Computed values

Formula, Symmetry, Functional, Result
RbCeMnO4, Imma, r2SCAN+U, Ce magnetic moment 0.07 Bohr magnetons; Mn magnetic moment 3.40 Bohr magnetons
MnFeRhGa intermetallic, #115, DFT (r2SCAN), Fe magnetic moment 2.48 Bohr magnetons; Rh magnetic moment 0.05 Bohr magnetons
C₂₈H₂₂CuN₈O₆, #2, r2SCAN+rVV10, Cu magnetic moment 0.64 Bohr magnetons
Na₃Mn₂PuS₆ (sodium manganese plutonium sulfide), #12, DFT (r2SCAN), Mn magnetic moment 4.07 Bohr magnetons; Pu magnetic moment 4.19 Bohr magnetons